Simulation summary

Calculations on Sc_Hf in RbHfF₅ in Cmce with r2SCAN with HSE06 band edges yield a (1+/0) thermodynamic transition level below the conduction band edge of 8.33 eV, a (0/1−) thermodynamic transition level above the valence band edge of 1.76 eV and a (0/1−) thermodynamic transition level below the conduction band edge of 7.36 eV.
Calculations on S_N in hafnium(IV) nitride in C2/m (crystallographic site 4i, (x, y, z) = (0.15, 0, 0.34)) with r2SCAN with HSE06 band edges (remark: further charges may be stable) yield a (1+/0) thermodynamic transition level below the conduction band edge of 0.00 eV.